First-principles data

- glassy Si$_{3}$N$_{4}$, Mg dopant on a Si site, avg. over sites: HSE (remark: this method missed its lab check in oxides; a learned potential made the glass) -1 → -2 charge transition level above the valence band top, atoms fixed in the relaxed structure of charge state -1 2.04 eV, vertical (Franck–Condon) -1 → -2 transition level below the CBM 2.19 eV
- rhombohedral Bi2 O6 Sc1 Y1 (space group R3, No. 146): r²SCAN 15 component of the elastic stiffness tensor in Voigt notation -8.2 GPa
- rutile MoO$_{2}$ (space group P4$_{2}$/mnm, No. 136): r2SCAN+U mean linear expansion coefficient α at 1300 K 5.9 10⁻⁶/K
- orthorhombic B4 Dy1 Mo1 (space group Pbam, No. 55), electron transport: r2SCAN + spin-orbit coupling (remark: The undoped crystal's own electrons and holes change the coefficient by 10 μV/K or more up to 10¹⁸ per cm³ at 300 K, up to 10²⁰ at 600 K and up to 10²⁰ at 900 K, and the second set's often at heavier doping and lower temperature too. Those values hang on the gap, and on giving electrons and holes the same relaxation time. r2SCAN usually makes a gap too narrow. In the DFT code and without spin-orbit coupling, HSE06 gives these bands a gap of 0.49 eV) thermopower S with 1e+18 carriers/cm³ at 300 K -541 μV K⁻¹, thermopower S with 1e+19 carriers/cm³ at 300 K -385 μV K⁻¹, thermopower S with 1e+20 carriers/cm³ at 300 K -205 μV K⁻¹, thermopower S with 1e+21 carriers/cm³ at 300 K -77 μV K⁻¹